Crystal & Symmetry & Functional & Remark & Result \\
\hline
Ca3MgO8Si2 & Pmc2_1 & r2SCAN+U & - & unit-cell volume (Z = 2) 356.4 Å³ \\
AlBiO6Sr2 & P4/mmm & vdW-DF2 & - & unit-cell volume (Z = 1) 145.8 Å³ \\
PtTa & P4/mmm & r²SCAN & - & unit-cell volume 32.26 Å³; number of formula units Z 1 \\
Y2Zn2O5 & Pnma & r²SCAN & - & unit-cell volume 502.6 Å³; number of atoms in the cell 36 \\
spinel-type C4CdK2N4 & - & LDA & - & unit-cell volume 1937 Å³; number of formula units Z 8 \\
Al2CaSe4 & Cccm & r2SCAN+rVV10 & - & unit-cell volume (28 atoms) 697.8 Å³ \\
BPd2 & P6_3/mmc & r²SCAN & - & unit-cell volume (6 atoms) 74.75 Å³ \\
AsCa3Hg3P2 & P-62m & PET-MAD-S 1.6 (machine-learned potential) & - & unit-cell volume 206.7 Å³; number of atoms in the cell 9 \\
PbSiSn2 & C2 & GGA-PBEsol & - & unit-cell volume 510.6 Å³; number of atoms in the cell 16 \\
ClFeO4W & P4/nmm & r2SCAN+U+rVV10 & - & unit-cell volume 228.9 Å³; number of atoms in the cell 14 \\
CaO8Sc2Si2 & P-3c1 & GGA-PBE & - & unit-cell volume 386.3 Å³; number of formula units Z 2 \\
CdNa2O2 & P2_1/c & r²SCAN & - & unit-cell volume (20 atoms) 303.0 Å³; volume per atom 15.15 Å³ \\
Cs2FeO4Tl & I-4 & r2SCAN+U & - & unit-cell volume (16 atoms) 325.1 Å³ \\
Co2Ni2Cu3 & R-3m & r²SCAN & - & unit-cell volume (hexagonal axes) 231.3 Å³; number of atoms in the cell 21 \\
AlAs2B & P-6m2 & r2SCAN+rVV10 & doubtful: it relaxed to a cell whose proportions differ from the given one's by over 8% & unit-cell volume (Z = 1) 92.41 Å³ \\
SnHgSe2 & P3m1 & r2SCAN+rVV10 & - & unit-cell volume 246.6 Å³; number of formula units Z 2 \\
tetragonal As2Th & - & PET-OMat-S (machine-learned potential) & - & unit-cell volume 145.6 Å³; number of formula units Z 2 \\
As3Ga8Sb5 & I-4m2 & r²SCAN & - & unit-cell volume 848.0 Å³; number of formula units Z 2; volume per atom 26.50 Å³ \\
PuPt & R-3m & r²SCAN & not the ground state & unit-cell volume (hexagonal axes, Z = 3) 115.9 Å³; volume per atom 19.31 Å³ \\
AgCu3Nb6 & Amm2 & r²SCAN & - & unit-cell volume 323.5 Å³; number of formula units Z 2 \\
rhombohedral CNi3 & - & r2SCAN+rVV10 & - & unit-cell volume (hexagonal axes) 227.7 Å³; number of formula units Z 6 \\
O4TiW & Cmmm & PET-MAD-S 1.6 (machine-learned potential) & - & unit-cell volume (Z = 2) 129.4 Å³ \\
AuSb2Sn2 & C222 & GGA-PBEsol & - & unit-cell volume (Z = 4) 508.4 Å³; volume per atom 25.42 Å³ \\
BLu3O6 & Cmc2_1 & PBE0 & - & unit-cell volume (40 atoms) 462.4 Å³; volume per atom 11.56 Å³ \\